DFT results

Compound	Symmetry	Theory	Result
LaAu₂Sn	No. 194	r²SCAN	average Bader volume of La 21.6 Å^3; average Bader volume of Au 25.1 Å^3; average Bader volume of Sn 24.9 Å^3
CdGeN2	Pna21	r²SCAN	ratio of bulk modulus to shear modulus 2.15; P-wave velocity V_P 6.25 km s⁻¹; shear-wave speed c_s 3.35 km s⁻¹; average sound velocity 3.74 km s⁻¹; Debye temperature 472 K; minimum phonon thermal conductivity 1.3 W/m-K